Calculated properties

According to MEAM (force field), Cr₃FeCo₄ (space group P2/m, No. 10) has a mean atomic volume of 11.4 Å³ per atom.
At the r2SCAN level, BiSc₅Se₄ (space group Immm, No. 71) shows an imaginary dielectric function ε_2 (interband only) at 0.5 eV of 40, an imaginary dielectric function ε_2 (interband only) at 0.75 eV of 14, an imaginary dielectric function ε_2 (interband only) at 1 eV of 7.0, an imaginary dielectric function ε_2 (interband only) at 1.25 eV of 5.6, an imaginary dielectric function ε_2 (interband only) at 1.5 eV of 4.6 and an imaginary dielectric function ε_2 (interband only) at 2 eV of 4.7.
At the r2SCAN level, Ni₈H₇ (space group Fm3̄m, No. 225) shows a total magnetic moment per atom of 0.00 μ_B/atom.
At the r2SCAN+U+rVV10 shifted to the HSE06 gap level, RbCuCrCl₆ (space group C2, No. 5) shows a static refractive index n(0) of 1.77, an electronic dielectric constant of 3.12, a real refractive index (589 nm) of 1.81, a long-wavelength refractive-index anisotropy of 0.117, a birefringence (λ = 589 nm) of 0.148 and an Abbe number V_d of 19.
According to r2SCAN+rVV10 with HSE06 band edges, Amm2 BaTiO3(100) on I4/mmm SnF4(001) has a ΔE_v (BaTiO₃ relative to SnF₄) of 4.27 eV and a ΔE_c (BaTiO₃ relative to SnF₄) of 2.24 eV.
According to HSE06, a La-on-Ca substitution in BaCaMgSbP (space group Cmc2₁, No. 36) has an ε(0/+1) − E_v of 1.28 eV and an E_c − ε(0/+1) of 0.02 eV.
According to DD-RSH-CAM, a H interstitial defect in Sc₆WO₁₂ (space group R3̄, No. 148) has an ε(0/+1) − E_v of 4.23 eV, an E_c − ε(0/+1) of 1.43 eV, an ε(-1/0) − E_v of 4.89 eV and an E_c − ε(-1/0) of 0.77 eV.
At the DD-r2SCANH level, CAl4Cl6O (space group R3m) (at 0.5 GPa) shows a calculated minimum vertical band gap of 4.588 eV.
At the HSE06 level, LiAgSiF6 (space group P-31c) shows a calculated smallest direct gap of 5.39 eV.
According to r2SCAN, Cu₃RhF₉ (space group Cc, No. 9) has an electron DOS mass m_de of 18 mₑ, an electron effective density of states (Nc) at 300 K of 1.9e+21 per cm³, an energy separation to the next conduction band of the same spin of 0.33 eV, a valence band DOS mass of 27 mₑ, an effective density of states in the valence band at 300 K of 3.5e+21 per cm³ and a spacing between the uppermost valence band and the next one of like spin of 0.27 eV.
According to r2SCAN, Ti2MoP2 (space group P4/mbm) has a spectral width of the indefinite-permittivity range of 0.00 eV and an average interband ε₂ between 800 and 2500 nm of 48.
At the HSE06 level, an O-on-Te substitution in zinc-blende ZnTe shows an ε(-1/0) − E_v of 1.92 eV and an E_c − ε(-1/0) of 0.40 eV.
At the HSE06 level, holes in SmBi₂O₄Cl (space group P4/mmm, No. 123) shows a S (900 K, doping 1e+18 cm⁻³) of 737 μV/K, a S (900 K, doping 1e+19 cm⁻³) of 539 μV/K, a S (900 K, doping 1e+20 cm⁻³) of 343 μV/K and a S (900 K, doping 1e+21 cm⁻³) of 167 μV/K.
At the r2SCAN level, LaCdScO₄ (space group Pnma, No. 62) shows a total magnetic moment per atom of 0.00 μ_B/atom.
At the r2SCAN+U level, Ca₂UF₈ (space group I4/mmm, No. 139) shows an energy above the convex hull of 70 meV/atom and a crystal density of 4.70 g cm⁻³.
At the HSE06 level, GdSc₃₀NbTe₁₆S₃₂ (space group P1, No. 1) shows a calculated VBM–CBM gap of 1.10 eV.